First-principles data

| compound | space group | functional | ⟨dNN⟩ (Pt site, 2-fold coordination) [angstrom] |
|---|---|---|---|
| C6H8Cl2N2Pt | P2/c | r2SCAN+rVV10 | 2.030 |